First-principles data

When cubic TaNb6Pd intermetallic [Pm-3, #200] is calculated with r2SCAN, the energy above hull is 48 meV/atom, the cohesive energy is 6.39 eV/atom, the states at Fermi level is 1.50 per eV per atom, the unenhanced Sommerfeld coefficient is 28.32 mJ/(mol K²), the density is 9.81 g/cm³ and the formation energy with spin-orbit coupling is -0.066 eV/atom.